DFT results

Calculations on LaSiTe<sub>3</sub> (R-3, rhombohedral) with r2SCAN+rVV10 yield a volume of the unit cell (hexagonal axes, Z = 6) of 1083 Å³.
With PBEsol, we obtain for Ni<sub>3</sub>W (Pm-3m, cubic) a volume of the unit cell of 46.66 Å³, a number of atoms in the cell of 4 and a volume per atom of 11.66 Å³.
Calculations on tetradymite Bi<sub>2</sub>Te<sub>2</sub>S with r2SCAN+D3(BJ) yield a volume of the unit cell (hexagonal axes, Z = 3) of 476.8 Å³.
Calculations on CdPbAsSb (I2<sub>1</sub>2<sub>1</sub>2<sub>1</sub>, orthorhombic) with PET-MAD-S 1.6 (machine-learned potential) yield a volume of the unit cell (Z = 4) of 528.7 Å³.
With PBE, we obtain for MgZnSe<sub>2</sub> (R-3m, rhombohedral) a volume of the unit cell (hexagonal axes) of 241.9 Å³ and a number of formula units Z of 3.
Calculations on RbLiF2 (C2/c) with r2SCAN yield a volume of the unit cell (32 atoms) of 497.9 Å³.
Calculations on BeBr2 (Ibam) with PBE+D3(BJ) yield a volume of the unit cell (Z = 4) of 315.5 Å³.
With r2SCAN+rVV10, we obtain for TlSr<sub>2</sub>YCl<sub>8</sub> (P2/m, monoclinic) a volume of the unit cell (12 atoms) of 378.7 Å³.